Calculated properties

LaLuO3 [P3m1] / revTPSS / cell volume V: 71.95 Å³ / number of formula units Z: 1 / volume per atom: 14.39 Å³
BeSiY₂Zn₂ [#156] / r²SCAN / cell volume V: 112.4 Å³ / number of atoms in the cell: 6
Co₅V [#65] / GGA-PBEsol (remark: doubtful) / cell volume V (Z = 2): 125.8 Å³
behierite (BO₄Ta) / r²SCAN / cell volume V: 212.3 Å³ / number of formula units Z: 4
Hf2TiSiO8 [I-4m2] / r2SCAN+rVV10 / cell volume V (Z = 2): 273.4 Å³
zinc-blende ZnS [F-43m] / Stillinger-Weber (force field) / cell volume V (Z = 4): 158.0 Å³ / volume per atom: 19.75 Å³
CdZnSeS [P3m1] / r2SCAN+rVV10 / cell volume V: 94.84 Å³ / number of formula units Z: 1
CdSb₄Te₇ [#164] / HSE06+D3 / cell volume V: 356.9 Å³ / number of atoms in the cell: 12
zinc selenide [#164] / r²SCAN / cell volume V: 819.6 Å³ / number of formula units Z: 12 / volume per atom: 34.15 Å³
F₄H₆N₂Si [#14] / r2SCAN+rVV10 / cell volume V: 222.8 Å³ / number of atoms in the cell: 26
YMgNi4 [F-43m] / r²SCAN / cell volume V: 334.8 Å³ / number of atoms in the cell: 24 / volume per atom: 13.95 Å³
In₁₂O₂₈PaSb₃ [#12] / HSE / cell volume V: 1089 Å³ / number of formula units Z: 2